DFT results

Q: What does SCAN give for Zr6IrBiSb in P-6, no. 174 (remark: doubtful: it includes the strain energy of another functional's geometry)?
A: The ΔHf is -0.75 eV per atom.